Task: estimate the HSE06+D3 result for C3H3BrN2O3 (space group P21/m, no. 11) (at p = 4 GPa).
Answer: first-shell Br bond distance (max.) 1.822 angstrom and volume change -18.38 %